Simulation summary

1. DyNiC2 (Amm2), (111) surface: RPBE DFT-RPBE N2 dissociation barrier relative to the adsorbed molecule 2.47 eV, dissociative adsorption barrier of gas-phase N2 (RPBE) 2.03 eV, final-state energy EFS for N2 dissociation (adjacent fragments, RPBE) 0.31 eV, DFT-RPBE transition state energy for dissociative chemisorption of N2 2.03 eV, non-dissociative N2 adsorption energy with the RPBE functional -0.45 eV
2. SrPtP (P213), (110) surface: RPBE (remark: on (110), nearest to P) DFT-RPBE N2 dissociation barrier relative to the adsorbed molecule 2.96 eV, DFT-RPBE transition state energy for dissociative chemisorption of N2 2.82 eV, final-state energy EFS for N2 dissociation (adjacent fragments, RPBE) 0.84 eV